Computed values

Q: What does DFT-r2SCAN give for Ho2Mo2C3 (space group C2/m)?
A: The states at the Fermi level per eV per atom of its element (Ho 5d) is 0.20, the states at the Fermi level per eV per atom of its element (Mo 4d) is 0.37 and the states at the Fermi level per eV per atom of its element (C 2p) is 0.082.

Task: estimate the DFT-r2SCAN result for KBa3NbO6 (space group R-3c) (at 300 K).
Answer: lattice thermal conductivity within one 100 nm grain (a) 1.9 W/(m K), lattice thermal conductivity within one 100 nm grain (b) 1.9 W/(m K) and lattice thermal conductivity within one 100 nm grain (c) 2.2 W/(m K)